{"compound": "ordered NaBr0.5Cl0.5", "space_group": "Cmmm, No. 65", "method": "DFT-HSE06", "remark": "doubtful: the cell and its end members may not have kept one structure", "mixing energy relative to NaBr and NaCl in the P42/mnm structure [meV/atom]": 1.358}
{"compound": "MoFe5", "space_group": "F-43m, No. 216", "method": "DFT-r2SCAN", "stiffness coefficient c11 [GPa]": 235, "stiffness coefficient c12 [GPa]": 112, "stiffness coefficient c44 [GPa]": 111}
{"compound": "KSrMnBr5", "space_group": "C2/c, No. 15", "method": "r2SCAN+U+rVV10 shifted to the HSE06 gap", "absorption threshold for vertical transitions at α = 1 μm⁻¹ [eV]": 5.08, "theoretical absorption onset relative to the band gap [eV]": 0.11, "absorption threshold for vertical transitions at α = 10 μm⁻¹ [eV]": 5.87, "α_direct at λ = 589 nm [per μm]": 0.00, "photovoltaic efficiency limit of a 0.5 μm film from direct optical transitions [%]": 0.0}
{"compound": "Sr2In2Bi2P", "space_group": "C2/m", "method": "r2SCAN+rVV10", "electric field gradient V_zz at Sr [×10²¹ V/m²]": 1.35, "electric field gradient asymmetry η at the strontium nucleus": 0.68, "magnitude of e²qQ/h at the Sr site [MHz]": 9.96, "highest Sr NQR frequency [MHz]": 1.60, "electric field gradient V_zz at In [×10²¹ V/m²]": -4.58, "electric field gradient asymmetry η at the indium nucleus": 0.03}
{"compound": "Rb2MnIr3O12", "space_group": "R-3m, No. 166", "method": "DFT-r2SCAN", "⟨V_Bader⟩(Rb) [Å³]": 27.2, "⟨V_Bader⟩(Mn) [Å³]": 6.5, "⟨V_Bader⟩(Ir) [Å³]": 10.5, "⟨V_Bader⟩(O) [Å³]": 13.1}
{"compound": "Tutton salt Tl2Mg(SeO4)2·6H2O", "method": "DFT-r2SCAN", "energy above the ground-state hull [meV/atom]": 0.0, "energy of cohesion [eV/atom]": 3.67, "calculated density [g cm⁻³]": 3.85, "ΔE_f with SOC [eV/atom]": -1.121}
{"compound": "BaFe2(PO4)2", "space_group": "P3121", "method": "r2SCAN+U", "P–O nearest-neighbor distance [angstrom]": 1.53, "Fe–O nearest-neighbor distance [angstrom]": 1.92, "Ba–O nearest-neighbor distance [angstrom]": 2.74}
{"compound": "Pb4SSe3", "space_group": "R3m", "method": "TASK", "electron effective mass m* [mₑ]": 0.47}